orthorhombic Pt3AgCu2Al2 (space group Pmmm), neutral Al_Cu defect, 32-atom supercell by BEEF-vdW => electronic DOS in a window of about ±0.4 eV centered on the Fermi energy 0.281 states/eV per atom
LuCu6O8 (space group Fm-3m), Ag substituting for Cu, 8.33% Ag by r2SCAN-L => electronic DOS in a window of about ±0.4 eV centered on the Fermi energy 0.447 states/eV per atom